We ran PET-OMat-S (machine-learned potential) on CaSe (P6<sub>3</sub>/mmc) and found that its unit-cell volume (4 atoms) is 107.6 Å³ and its volume per atom is 26.90 Å³. We ran HSE06+D3 on Ag<sub>2</sub>BeSiTe<sub>4</sub> (I-42m) and found that its unit cell volume is 426.6 Å³, its number of atoms in the cell is 16 and its volume per atom is 26.66 Å³. When HfTiZr<sub>4</sub>Ga<sub>4</sub> (P4/m) is calculated with PBEsol, the unit cell volume is 187.7 Å³ and the number of formula units Z is 1. When TiMnB<sub>3</sub>C (Pbam) is calculated with PBE, the cell volume is 193.9 Å³, the number of formula units Z is 4 and the volume per atom is 8.080 Å³.